1. TiW in Amm2, orthorhombic: r2SCAN resistivity rise at 300 K 0.37 % per K, resistivity at 77 K 3.9 μΩ cm, resistivity of 8nm wire along best of three axes at 300 K 30 μΩ cm, current weighted mean free path at 300 K 4.3 nm, Drude lifetime at 300 K 8.6 fs, electronic thermal conductivity by Wiedemann Franz at 300 K 26 W/(m K)
2. Y3ZrN4 in Cmmm, orthorhombic: r2SCAN resistivity rise at 300 K 0.47 % per K, resistivity at 77 K 0.97 μΩ cm, resistivity of 8nm wire along best of three axes at 300 K 34 μΩ cm, current weighted mean free path at 300 K 12 nm, Drude lifetime at 300 K 13 fs, electronic thermal conductivity by Wiedemann Franz at 300 K 44 W/(m K)